Crystal & Space group & Method & Remark & Result \\
\hline
Sr2NiGa5Si & Pma2 & r²SCAN & - & volume of the unit cell 1505 Å³; number of atoms in the cell 72; volume per atom 20.90 Å³ \\
orthorhombic Sc2Rh3Ge5 & Cmc21 & r²SCAN & - & volume of the unit cell 657.6 Å³; number of atoms in the cell 40 \\
tetragonal AuSn2In & P4/mmm & LDA & - & volume of the unit cell (4 atoms) 89.69 Å³ \\
tetragonal Fe4Ga3Ge & P4/mmm & SevenNet-l3i5 (machine-learned potential) & - & volume of the unit cell (Z = 1) 97.68 Å³ \\
hexagonal WTiS2Te2 & P-6m2 & PBE+D3(BJ) & - & volume of the unit cell 125.0 Å³; number of atoms in the cell 6; volume per atom 20.84 Å³ \\
LiCo2BS4 & I-4 & r²SCAN & - & volume of the unit cell (Z = 2) 330.1 Å³ \\
orthorhombic SiGeO4 & Cmmm & r2SCAN+D3(BJ) & - & volume of the unit cell (12 atoms) 101.6 Å³ \\
Ni3PtSi4 & Pm & r²SCAN & - & volume of the unit cell (8 atoms) 101.8 Å³; volume per atom 12.72 Å³ \\
trigonal GaAl2N3 & P-3m1 & PBE & - & volume of the unit cell 106.6 Å³; number of formula units Z 2 \\
orthorhombic Ti6Cu4In5Pb & Amm2 & HSE06 & - & volume of the unit cell 557.9 Å³; number of atoms in the cell 32; volume per atom 17.43 Å³ \\
tetragonal ScMg4 & I4/mmm & r²SCAN & - & volume of the unit cell (Z = 2) 228.7 Å³ \\
MoPtAl2 & P4/mmm & HSEsol+SOC & - & volume of the unit cell 57.24 Å³; number of atoms in the cell 4 \\
tetragonal Mn2Au3Cu & P4/mmm & HSEsol & doubtful: it relaxed to a cell whose proportions differ from the given one's by over 8% & volume of the unit cell 94.57 Å³; number of atoms in the cell 6 \\
monoclinic Sr3Ga2Al4 & C2/m & r²SCAN & - & volume of the unit cell (Z = 2) 461.9 Å³; volume per atom 25.66 Å³ \\
rhombohedral Al2PAs & R3m & MACE-MPA-0+D3(BJ) (machine-learned potential) & - & volume of the unit cell (hexagonal axes) 256.2 Å³; number of formula units Z 3 \\
tetragonal SrDyAlO4 & I4mm & r²SCAN & - & volume of the unit cell (14 atoms) 164.8 Å³ \\
tetragonal Ga2ScAlO6 & P4/mmm & SevenNet-0 (machine-learned potential) & - & volume of the unit cell 118.3 Å³; number of formula units Z 1 \\
trigonal RbInMo2O8 & P-3m1 & HSE06 & - & volume of the unit cell 232.0 Å³; number of formula units Z 1 \\
Ni3Au4 & I4/mmm & PET-OMat-S (machine-learned potential) & - & volume of the unit cell 207.6 Å³; number of formula units Z 2 \\
monoclinic ZrPtS4 & P2/m & PET-OMat-S+D3(BJ) (machine-learned potential) & - & volume of the unit cell (Z = 1) 119.5 Å³ \\
rhombohedral Hf3Nb3Au2 & R32 & PBEsol & - & volume of the unit cell (hexagonal axes, 24 atoms) 442.2 Å³ \\
monoclinic Al2O3 & C2/c & LDA & - & volume of the unit cell (20 atoms) 225.5 Å³; volume per atom 11.27 Å³ \\
hexagonal RbSc2TlSe4 & P-6m2 & PBEsol & - & volume of the unit cell 206.2 Å³; number of formula units Z 1 \\
monoclinic LuSc3H4O4Se4 & Cm & PBEsol & - & volume of the unit cell 459.1 Å³; number of formula units Z 2 \\
orthorhombic GeTe & Pnma & MACE-MPA-0 (machine-learned potential) & - & volume of the unit cell (Z = 4) 224.2 Å³ \\
rhombohedral NaCa3(CO3)4 & R32 & r²SCAN & - & volume of the unit cell (hexagonal axes) 775.8 Å³; number of atoms in the cell 60 \\
AgSn4 & Ccce & r2SCAN+SOC & - & volume of the unit cell 514.2 Å³; number of atoms in the cell 20 \\
hexagonal ZrAuCd & P63/mmc & r²SCAN & - & volume of the unit cell 119.0 Å³; number of atoms in the cell 6 \\
rhombohedral CdCu2Zn2Se5 & R3m & r²SCAN & - & volume of the unit cell (hexagonal axes, Z = 3) 681.7 Å³ \\
tetragonal Ta3Nb5 & P4/mmm & HSE06 & - & volume of the unit cell 143.1 Å³; number of formula units Z 1; volume per atom 17.89 Å³ \\
tetragonal La2Ir4GaGe3 & P-4m2 & r2SCAN+SOC & - & volume of the unit cell 186.9 Å³; number of formula units Z 1 \\
SnGe3Se4 & Pm-3m & PBEsol & - & volume of the unit cell 183.0 Å³; number of atoms in the cell 8 \\